| compound | space group | method | result |
|---|---|---|---|
| In3GaAs2P2 | Pmm2 | HSE06 | unit cell volume 204.8 Å³; number of formula units Z 1; volume per atom 25.60 Å³ |
| ordered Na0.5Li0.5Pd | Imm2 | r2SCAN | unit cell volume 123.8 Å³; number of atoms in the cell 8 |
| Ca-Pd-Zn compound Ca2PdZn2 | Immm | vdW-DF-cx | unit cell volume (10 atoms) 211.2 Å³ |
| hafnium nickel copper silicide HfNiCuSi2 | I-4m2 | PBEsol | unit cell volume 135.1 Å³; number of formula units Z 2 |
| Pd3Sn2Ge | P21/c | r2SCAN | unit cell volume 441.6 Å³; number of formula units Z 4; volume per atom 18.40 Å³ |
| thulium platinum antimonide TmPt9Sb2 | P-3m1 | r2SCAN | unit cell volume (Z = 1) 199.7 Å³; volume per atom 16.64 Å³ |
| BaIn6Sn | P4/mmm | r2SCAN | unit cell volume 242.2 Å³; number of atoms in the cell 8 |
| manganese titanium ruthenium oxide Mn2TiRuO6 | P-1 | r²SCAN+U | unit cell volume 217.8 Å³; number of atoms in the cell 20 |
| CuAu-ordered GaAlN2 | P-4m2 | PBE | unit cell volume 44.78 Å³; number of formula units Z 1 |
| Sr-Zn-Bi compound Sr2ZnBi2 | Ibam | PBE+D3(BJ) | unit cell volume (20 atoms) 668.1 Å³; volume per atom 33.41 Å³ |
| hafnium zirconium sulfide HfZr3S8 | C2/m | PBEsol | unit cell volume 440.6 Å³; number of formula units Z 2 |
| iron osmium oxide FeOsO4 | P-42_1m | r²SCAN+U | unit cell volume (Z = 2) 127.8 Å³ |
| B1 scandium antimonide | - | LDA | unit cell volume (8 atoms) 189.0 Å³ |
| TlAgZn7Be7S16 | P1 | r²SCANh | unit cell volume (32 atoms) 567.7 Å³ |
| B8 magnesium telluride | - | LDA | unit cell volume 99.93 Å³; number of formula units Z 2 |
| Sr2RhSbO6 | P2_1/c | r2SCAN | unit cell volume 251.8 Å³; number of atoms in the cell 20 |
| Ag2S (silver sulphide) | P2_12_12_1 | PBEsol | unit cell volume (Z = 4) 208.6 Å³ |
| yttrium copper phosphide YCu2P2 | P-3m1 | r2SCAN | unit cell volume 84.10 Å³; number of atoms in the cell 5; volume per atom 16.82 Å³ |
| W2S3Te | Imm2 | r²SCAN+rVV10 | unit cell volume 486.5 Å³; number of formula units Z 4 |
| Ca3InGeI5 | P3m1 | optB86b-vdW | unit cell volume (Z = 1) 366.4 Å³ |
| La-Ir-Zn compound LaIr2Zn2 | I4/mmm | r²SCAN+SOC | unit cell volume 185.3 Å³; number of atoms in the cell 10 |
| Fe2Pd3Pt3 | Fmm2 | EAM (force field) | unit cell volume 441.4 Å³; number of atoms in the cell 32 |
| fluorite-type magnesium fluoride | - | HSE06 | unit cell volume 119.6 Å³; number of formula units Z 4 |
| ordered MgSe0.2S0.8 | I4/mmm | r2SCAN | unit cell volume (20 atoms) 364.0 Å³; volume per atom 18.20 Å³ |